First-principles data

PET-OMat-S (machine-learned potential) predicts that the (110) facet of Sc₂RuNi (P4/mmm, #123) (t_film = 9.0 Å) has a surface energy of 1.60 J/m².

DFT (PBEsol) gives the (110) surface of Ti5Ru4Ga (P4/mmm) (6.5 Å film) a surface energy of 2.51 J/m².

r2SCAN meta-GGA predicts that the (21-34) facet of BiInTe₂ (R-3m, #166) has a surface energy of 0.27 J/m².

r²SCAN+rVV10 predicts that the (0001) facet of tungsten sulfide selenide (P-6m2, #187) has a surface energy of 0.18 J/m².